CsCdSb (space group P4/nmm) by HSE06 → theoretical energy band gap 0.00 eV
(H3O)NO3 (space group Pna21) by HSE06 → theoretical energy band gap 5.91 eV
Pr<sub>3</sub>BiO<sub>7</sub> (space group Cmcm, No. 63) by HSE06 (remark: 4f levels left out) → theoretical energy band gap 2.60 eV
Ba3Fe2WO9 (space group P-3m1) by HSE06 → theoretical energy band gap 3.70 eV
DyPtAu (space group Cmcm, No. 63) by r2SCAN (remark: 4f levels left out) → theoretical energy band gap 0.00 eV
NbBr<sub>5</sub> (space group P-1, No. 2) by r2SCANh → theoretical energy band gap 2.49 eV; vs measured: NbBr5 (phase not stated): band gap = 2.0 eV
LuSc<sub>3</sub>C<sub>3</sub> (space group Cc, No. 9) by LDA → theoretical energy band gap 0.28 eV
C10H22N2O (space group C2/c) by r2SCAN+rVV10 → theoretical energy band gap 5.22 eV
CdV3O7 (space group Pnma) by r2SCAN+U → theoretical energy band gap 1.87 eV
V(CO3)2 (space group C2/c) by HSE06 → theoretical energy band gap 2.42 eV
Sr<sub>2</sub>Cu(PO<sub>4</sub>)<sub>2</sub> (space group C2/m, No. 12) by r2SCAN+U → theoretical energy band gap 2.48 eV
Ba3Sr2Ge2N6 (space group C2/m) by HSE06 → theoretical energy band gap 2.25 eV